First-principles data

PET-OMat-S (machine-learned potential) run on Al3Pt2 in P-3m1, trigonal finished: unit cell volume = 81.43 Å³, number of atoms in the cell = 5, volume per atom = 16.29 Å³
r2SCAN meta-GGA run on C2GeMg3Ni9 in P-3m1, trigonal finished: volume of the conventional unit cell = 183.0 Å³, number of formula units Z = 1
PET-OMat-S (machine-learned potential) run on Cd2PbSe4Zn in P1, triclinic finished: volume of the unit cell = 445.9 Å³, number of formula units Z = 2
HSE06 hybrid DFT run on Cd3HgSeS2Te in Cm finished: conventional cell volume = 459.5 Å³, number of formula units Z = 2